Simulation summary

crystal & symmetry & system & functional & remark & result \\
\hline
GaSc$_2$ & P6$_3$/mmc, no. 194 & - & DFT (r2SCAN) & - & bulk modulus 77 GPa \\
CuPt & P$\bar{6}$m2, no. 187 & - & DFT (r2SCAN) & - & electrons per atom (filled shells, Pt 5d) 9.1; band centre from the Fermi level (filled shells, Pt 5d) -3.48 eV; electrons per atom (filled shells, Cu 3d) 9.8; band centre from the Fermi level (filled shells, Cu 3d) -2.28 eV \\
ZnAgAsO$_4$ & I$\bar{4}$, no. 82 & n-type carriers & r²SCAN with spin–orbit coupling & - & highest power factor over relaxation time (300 K) 2.5 ×10¹⁰ W/(m K² s); highest power factor over relaxation time (600 K) 6.8 ×10¹⁰ W/(m K² s); highest power factor over relaxation time (900 K) 12 ×10¹⁰ W/(m K² s) \\
MnCoS2 & P-4m2 & - & vdW-DF-cx & - & density of states within about 0.2 eV of the Fermi level 0.672 states/eV per atom; mean Fermi velocity 2.245 10⁵ m/s \\
Hf3Pt4 & R-3 & - & DFT (r2SCAN) & metallic, and in good metals electrons carry most of the heat & bulk over shear modulus 5.04; longitudinal sound speed 3.82 km/s; transverse sound speed 1.51 km/s; mean sound speed 1.71 km/s; Debye temperature 196 K; minimum lattice thermal conductivity 0.56 W/(m K) \\
BiNiCeH$_2$ & P6$_3$/mmc, no. 194 & - & DFT (r2SCAN) & - & mean Bader charge (Ce) 1.58 e; mean Bader charge (Ni) -0.20 e; mean Bader charge (Bi) -0.51 e; mean Bader charge (H) -0.44 e \\
ordered Mg$_{0.5}$Hg$_{0.5}$Te & R3m, no. 160 & n-type carriers & HSE06 with spin–orbit coupling & - & highest power factor over relaxation time (300 K) 1.1 ×10¹⁰ W/(m K² s); highest power factor over relaxation time (600 K) 3.0 ×10¹⁰ W/(m K² s); highest power factor over relaxation time (900 K) 5.6 ×10¹⁰ W/(m K² s) \\
Ca$_4$Sb$_2$Se$_3$Cl$_2$ & R$\bar{3}$m, no. 166 & - & optB86b-vdW & - & net magnetic moment 0.00 μB/atom \\
CuBiO$_3$ & P2$_1$/c, no. 14 & - & DFT (r2SCAN) & - & formation energy -0.93 eV/atom \\
Nb$_3$B$_4$ & Immm, no. 71 & - & HISS & without LO-TO splitting & highest zone-center phonon frequency 789 cm-1 \\
ThHgNa$_2$S$_4$ & P2/m, no. 10 & - & hybrid DFT (HSE06) & - & computed least direct gap 2.16 eV; computed band gap with spin-orbit coupling 1.96 eV; computed least direct gap with spin-orbit coupling 2.14 eV \\
GaAlAsSb & Pmc21 & - & DFT (PBEsol) & - & lowest optical phonon at the zone centre (negative if imaginary) 46.75 cm⁻¹ \\
SmNi2B2 & C2/c & - & DFT (r2SCAN) & 4f levels left out & computed band gap 0.00 eV \\
amorphous Zr61Al39 oxynitride with 44% N & - & - & r²SCAN+rVV10 & a learned potential made the glass & harmonic heat capacity (500 K) 0.609 J/(g K); harmonic heat capacity (600 K) 0.633 J/(g K) \\
Mn$_2$Ca$_4$O$_7$ & Cmce, no. 64 & - & r²SCAN+U & - & vibrational free energy (50 K) 60 meV/atom; vibrational free energy (100 K) 59 meV/atom; vibrational free energy (200 K) 50 meV/atom; vibrational free energy (298 K) 32 meV/atom; vibrational free energy (600 K) -58 meV/atom; vibrational free energy (1000 K) -233 meV/atom \\
Li3ClI2 & Imm2 & (100) surface, 4.3 Å film & DFT (PBEsol) & - & surface electron affinity 1.95 eV \\